Ti2Au3Zn3 (#160) | r2SCAN | ω_p: 3.29 eV | Fermi velocity v_F (rms): 4.69 ×10⁵ m/s | product of electrical resistivity ρ and carrier mean free path λ: 22.0 ×10⁻¹⁶ Ω m² | minimum plasma energy ħω_p: 3.11 eV | maximum Drude plasma frequency: 3.38 eV | ρ_0λ along the best axis: 20.9 ×10⁻¹⁶ Ω m²
CuIn4ScO8 (#216) | r2SCAN | density: 6.254 g/cc | average nearest-neighbor distance: 2.098 angstrom | cell parameter a: 9.041 angstrom | mean bond length between the Sc site and its 4 nearest neighbours: 2.056 angstrom
CoPS (#61), hole transport | r2SCAN + SOC (remark: The undoped crystal's own electrons and holes change the coefficient by 10 μV/K or more up to 10¹⁸ per cm³ at 900 K, and the second set's often at heavier doping and lower temperature too. Those values hang on the gap, and on giving electrons and holes the same relaxation time. r2SCAN usually makes a gap too narrow. HSE06 gives these bands a gap of 1.88 eV) | Seebeck coefficient S at room temperature and doping concentration 1e+18 cm⁻³: 543 μV K⁻¹ | Seebeck coefficient S at room temperature and doping concentration 1e+19 cm⁻³: 346 μV K⁻¹ | Seebeck coefficient S at room temperature and doping concentration 1e+20 cm⁻³: 163 μV K⁻¹ | Seebeck coefficient S at room temperature and doping concentration 1e+21 cm⁻³: 58 μV K⁻¹
BaCaCrF7 (P2/c), at 300 K | r2SCAN+U | lattice contribution to the thermal conductivity: 1.3 W/m-K | lattice thermal conductivity without isotope scattering: 1.3 W/m-K | polycrystalline lattice thermal conductivity (100 nm grain size): 1.2 W/m-K | thermal diffusivity due to phonons: 0.52 mm²/s | constant-volume heat capacity: 2.52 MJ/(m³ K) | heat-capacity-weighted anharmonic phonon linewidth as a percentage of frequency: 4.1
ThAg2 (P6/mmm) | r2SCAN | Bader partial charge averaged over Th sites: 1.42 e | Bader partial charge averaged over Ag sites: -0.71 e
ScCuSe2 (001) (#12), 11.7 Å film | r2SCAN | surface energy per unit area: 0.27 J/m²
Cu2CdSiSe4 (Pmn21), gap: HSE06, wavelength: 589, thickness: 500 | r2SCAN with independent particles and HSE06's gap, where absorption reaches 1 per μm | optical absorption edge taken at α = 1 μm⁻¹: 1.73 eV
Sr3InPO3 (#194) | r2SCAN+D4 | m_e*: 0.17 mₑ